GGA-PBEsol gives CuAgBiF₈ (No. 8) (-1.5% uniaxial deformation along [100]) a DOS near EF (about ±0.4 eV) of 0.367 states/eV per atom, a spin polarization near the Fermi level of -11.03 %, a largest local spin magnetic moment μ_spin of 0.654 μB, a strain energy of 0.606 meV atom⁻¹ and a σ (uniaxial, tension positive) of -0.426 GPa.
GGA-PBEsol gives NaGeN (P63mc) (remark: without LO-TO splitting) a highest Γ-point phonon frequency of 611 1/cm.